Simulation summary

ordered Sr0.25Ca0.75Se (Pm-3m, cubic)
functional: r²SCAN
volume of the conventional unit cell (8 atoms): 220.2 Å³
volume per atom: 27.52 Å³

Mg2ScO2(BO3) (P2/m, monoclinic)
functional: r²SCAN
volume of the conventional unit cell: 182.2 Å³
number of formula units Z: 2

Na2ZnAlF7 weberite
functional: r²SCAN
volume of the conventional unit cell (Z = 4): 523.6 Å³

GeSiO4 (Pmmm, orthorhombic)
functional: rigid-ion Morse (force field)
volume of the conventional unit cell: 106.6 Å³
number of formula units Z: 2

Sr(NH3)2Cl2 (C2/m)
functional: r2SCAN+rVV10
volume of the conventional unit cell (22 atoms): 335.5 Å³
volume per atom: 15.25 Å³

GeS2-II
functional: GGA-PBEsol
volume of the conventional unit cell: 280.1 Å³
number of atoms in the cell: 12

Ca3Bi2 (P-3m1, trigonal)
functional: r2SCAN+rVV10
volume of the conventional unit cell (5 atoms): 175.0 Å³

Cu2HfO3 (R3c)
functional: r²SCAN
volume of the conventional unit cell (hexagonal axes): 964.1 Å³
number of formula units Z: 12

SnTeH2 (R-3m)
functional: rev-vdW-DF2
volume of the conventional unit cell (hexagonal axes): 422.8 Å³
number of atoms in the cell: 24
volume per atom: 17.62 Å³

V3CrC (C2/m, monoclinic)
functional: OFR2
volume of the conventional unit cell (20 atoms): 227.8 Å³

CoGe (Pnma, orthorhombic)
functional: r²SCAN
volume of the conventional unit cell (8 atoms): 102.6 Å³

Sr2ScSbO6 (P21/c)
functional: r²SCAN
volume of the conventional unit cell: 260.6 Å³
number of formula units Z: 2

Cr7Ga (I4/mmm)
functional: GGA-PBEsol
remark: doubtful
volume of the conventional unit cell (Z = 2): 186.4 Å³
volume per atom: 11.65 Å³

BaO (F-43m, cubic)
functional: LDA
volume of the conventional unit cell: 198.6 Å³
number of atoms in the cell: 8

Ba8NiPt3 (R-3m, rhombohedral)
functional: r²SCAN
volume of the conventional unit cell (hexagonal axes, 36 atoms): 1636 Å³

BaTiS3 (C2/m, monoclinic)
functional: PET-OMAD-S (machine-learned potential)
volume of the conventional unit cell (Z = 4): 439.6 Å³